We ran r2SCAN+U on EuPuF6 in R-3m and found that its J$_s$ is 0.69 T and its spin polarization at E$_F$ is 100 %. When ZnCrF$_5$ in P2$_1$/c is calculated with r2SCAN+U, the J$_s$ is 0.41 T. When C$_2$H$_{14}$CuF$_8$N$_2$O$_4$V$_2$ in P$\bar{1}$ is calculated with r2SCAN+U+rVV10, the J$_s$ is 0.040 T. We ran r2SCAN+U on CrTcF6 in C2/m and found that its J$_s$ is 0.11 T. When Ba$_2$Sb in Pnma is calculated with r2SCAN+rVV10, the J$_s$ is 0.092 T and the spin polarization at E$_F$ is 44 %. When NaSr2CeF8 in I-4m2 is calculated with r2SCAN+U, the J$_s$ is 0.062 T. When Ge$_2$MoF$_8$ in P$\bar{1}$ is calculated with r2SCAN+U+rVV10, the J$_s$ is 0.15 T. We ran r2SCAN+rVV10 on Ba4PdP in C2/m and found that its J$_s$ is 0.026 T and its spin polarization at E$_F$ is 33 %. We ran r²SCAN on MnV$_2$O$_4$ in Fd$\bar{3}$m (remark: the magnetic order is undecided) and found that its J$_s$ is 0.46 T. In experiments on it, the saturation moment per atom is 0.3 μB (spinel, 4.2 K). When Ba$_4$CeV$_3$O$_{12}$ in Im$\bar{3}$m is calculated with r2SCAN+U, the J$_s$ is 0.13 T. We ran r²SCAN on LiSrRuF$_6$ in P312 and found that its J$_s$ is 0.092 T. We ran r²SCAN on Y$_3$Fe$_2$Al$_4$ in P$\bar{1}$ and found that its J$_s$ is 0.31 T and its spin polarization at E$_F$ is -10 %. When Ru4PtGa5 in P4/mmm is calculated with r²SCAN, the J$_s$ is 0.030 T and the spin polarization at E$_F$ is -13 %. We ran r²SCAN on Y$_2$Al in P6$_3$/mmc and found that its J$_s$ is 0.11 T and its spin polarization at E$_F$ is 54 %. We ran r²SCAN on La$_2$Ni$_4$IrSn$_3$ in P$\bar{4}$m2 and found that its J$_s$ is 0.063 T and its spin polarization at E$_F$ is -17 %. We ran r2SCAN+U on Li$_2$CeYF$_8$ in I$\bar{4}$ and found that its J$_s$ is 0.077 T.